Calculated properties

the (001) monoclinic Pt₂S₄Sr surface [P2₁/m] (terminated by a half layer of Sr₂S₂ over S) was studied in r2SCAN meta-GGA, where its outward relaxation of surface Sr atoms relative to the slab center equals -0.39 Å and its outward relaxation of surface S atoms relative to the slab center equals 0.07 Å.